Task: estimate the PBEsol result for LaCrO4 (I41/a).
Answer: cell volume V 314.0 Å³ and number of atoms in the cell 24

Q: What does rev-vdW-DF2 give for Hf2VS3Te3 (Cm) (remark: doubtful)?
A: The cell volume V is 432.2 Å³, the number of atoms in the cell is 18 and the volume per atom is 24.01 Å³.